Calculated properties

formula; space group; method; reflectance (450 nm) [%]; reflectance (550 nm) [%]; reflectance (633 nm) [%]; reflectance (650 nm) [%]
Li6Sb2S7; C2/m; DFT-r2SCAN; 26; 23; 22; 22
La₄RhGe; C2/c; DFT-r2SCAN; 51; 56; 55; 55
CaAuInAl; C2/m; DFT-r2SCAN; 62; 55; 55; 55
La₂InSi₂; P4/mbm; DFT-r2SCAN; 48; 56; 55; 54
Zn₁₁In₃; Immm; DFT-r2SCAN; 88; 87; 89; 89
La₂Mg₃Ag₄; Cmce; DFT-r2SCAN; 59; 66; 70; 70
Ca₂Pd₃Al₄Si; P-4m2; DFT-r2SCAN; 57; 62; 65; 66
Ti₂Ru₄Ga₃; P-3m1; DFT-r2SCAN; 55; 59; 58; 57